TiSn6F16 (C2/c) | r²SCAN+rVV10 | volume per atom: 16 Å3/atom
Gd2H2Br3Cl (P3m1) | r²SCAN+rVV10 | magnetization M: 0.0 μB/atom
GdCuOSe (P4/nmm) | r2SCAN | √⟨u_c²⟩ of Gd at 298 K: 0.090 Å | rms thermal displacement of Gd atoms normal to the c axis at 298 K: 0.073 Å | √⟨u_c²⟩ of Cu at 298 K: 0.145 Å | rms thermal displacement of Cu atoms normal to the c axis at 298 K: 0.147 Å | √⟨u_c²⟩ of O at 298 K: 0.099 Å | rms thermal displacement of O atoms normal to the c axis at 298 K: 0.073 Å
film of bcc W (110) on ferroelectric orthorhombic ZrO2 (110), fit 2 | r²SCAN+rVV10 | shortest distance across the interface: 2.01 Å | interface dipole potential step ΔV: 2.16 eV
ScTi2Al (Cmcm) | r2SCAN | Sc 3d PDOS per atom integrated over occupied states: 1.8 | centroid of the occupied Sc 3d PDOS (E_F = 0): -1.13 eV | Ti 3d PDOS per atom integrated over occupied states: 2.9 | centroid of the occupied Ti 3d PDOS (E_F = 0): -1.13 eV | Al 3p PDOS per atom integrated over occupied states: 2.6 | centroid of the occupied Al 3p PDOS (E_F = 0): -1.95 eV
Mg2CdTe3 (Cc), (010) surface | r2SCAN | E_vac − E_VBM: 6.0 eV
Cs4Co3F10 (P-1), at 300 K | r²SCAN+U | κ_L along a in a single 100 nm grain: 0.77 W/m·K | b-axis lattice thermal conductivity of a single 100 nm grain: 0.55 W/m·K | grain-interior phonon thermal conductivity parallel to c at 100 nm grain size: 0.77 W/m·K
K3LiSi4 (Pnma) | r2SCAN | conduction-band effective mass along b: 0.71 m_0 | electron effective mass along c: 0.77 m_0 | electron effective mass m_e* along the a direction: 1.3 m_0
NaAg4Cl5 (I4/mmm) | r²SCAN+D4 | enthalpy of formation: -1.0 eV/atom
Ca6Co(CN2)2N3 (P2_12_12) | r2SCAN | vib. free energy (50 K): 76 meV/atom | vib. free energy (100 K): 75 meV/atom | vib. free energy (200 K): 65 meV/atom | vib. free energy (298 K): 48 meV/atom | vib. free energy (600 K): -41 meV/atom | vib. free energy (1000 K): -213 meV/atom
Ta2Si (I4/mcm) | r2SCAN | mean Ta Bader volume: 16.0 Å³ | mean Si Bader volume: 16.1 Å³
Ta6RhSn (Pm-3) | r2SCAN | real part ε_1 of the complex permittivity for 633 nm light: -11 | optical dielectric constant (imaginary part, 633 nm): 40
Ba3InBi (C2/m) | r²SCAN+rVV10 | In–In nearest-neighbor distance: 2.96 Å | distance between the nearest barium and bismuth atoms: 3.56 Å
Ba2MnS3 (Pnma) | r²SCAN+rVV10 shifted to the HSE06 gap | n_a(589 nm): 2.32 | refractive index n_b at 589 nm: 2.38 | refractive index along the c axis at 589 nm: 2.33
Zr2Co2Ag (P4/mbm) | r2SCAN | interband part of Im ε(ω) at a photon energy of 3 eV: 16 | interband part of Im ε(ω) at a photon energy of 5 eV: 6.8
film of tetragonal HfSiS (001) on InSe (0001) (P-6m2) | r²SCAN+rVV10 (remark: this method failed a lab check: work of separation) | interface separation energy: 0.30 J/m^2
InAlSb2 (I-42d) | r²SCAN+rVV10 | rigidity modulus: 27 GPa | elastic modulus (E): 69 GPa
SrWGaO5 (C2/c), W-site Nb, 1 in 4 | PBEsol | ΔE_sub: -2.5 eV
FeRhCu (P4/nmm) | r2SCAN | calculated electronic band gap: 0.0 eV
Sr2MnSb2 (Pnma), (010) surface, top layer SrSb, then Mn, from the bulk band edges | r²SCAN+rVV10 | E_vac − E_VBM: 3.9 eV
Sc4Ir2Ag (R-3m) | r2SCAN | density of states at the Fermi level with spin-orbit coupling: 0.55 per eV per atom
Rb2AsCl3F2 (P-1) | r²SCAN + SOC | spin splitting of the valence band: 0.00 meV | linear-in-k valence-band spin-splitting parameter: 0.00 eV Å | energy separation of the spin-split conduction bands: 0.00 meV | conduction band spin splitting parameter α_c: 0.00 eV Å
Gd2HfO5 (C2/c), at 600 K | r2SCAN | 50% thermal conductivity accumulation frequency: 67 1/cm | 90% thermal conductivity accumulation frequency: 337 1/cm
Pt5GaP (P4/mmm), electrons | HSE06 + SOC | peak τ-scaled power factor σS²/τ at room temperature: 0.26 ×10¹⁰ W/(m K² s) | peak τ-scaled power factor σS²/τ at 600 K: 1.0 ×10¹⁰ W/(m K² s) | peak τ-scaled power factor σS²/τ at 900 K: 2.4 ×10¹⁰ W/(m K² s)
PdCoSi2 (P21) | PBEsol | volume per atom: 12 Å3/atom
CaSnC2O6 (R-3), -1.5% biaxial strain in the (0001) plane | LDA | electron effective mass: 1.06 m_0
Pt2PdAl (Fmmm), (010) surface, top layer Pt, then 2 Pt | r2SCAN | electron work function: 5.3 eV
BaAcC4 (C2/m), wavelength: 633, thickness: 10 | r²SCAN, from the optical spectrum | free-carrier plasma energy: 3.57 eV
NaPuO3 (Pnma) | r2SCAN | rigidity modulus: 55 GPa | elastic modulus (E): 138 GPa
D019 WIr3 (P63/mmc), Ru substituting for W, 1 in 6 | WC | density of states within about 0.4 eV of the Fermi energy: 0.710 states/eV per atom
trigonal K2GeF6, F-site S | r²SCAN with HSE06 band edges (remark: further charges may be stable) | 0–0 transition energy for hole capture starting from charge state -1: 5.52 eV | reorganization energy for hole capture by the q = -1 defect: 1.30 eV | average phonon energy for hole capture in charge state -1: 48 meV | lower limit of the Huang-Rhys parameter for hole capture at q = -1: 26.9 | classical hole capture barrier (q = -1): 3.42 eV | vertical emission energy for radiative hole capture by the -1 state: 4.22 eV
SrCaCuSb2 (Cmc2_1) | r²SCAN+rVV10 | reflectance at a wavelength of 450 nm: 35 % | reflectance at a wavelength of 550 nm: 29 % | reflectance at a wavelength of 633 nm: 22 % | reflectance at a wavelength of 650 nm: 22 %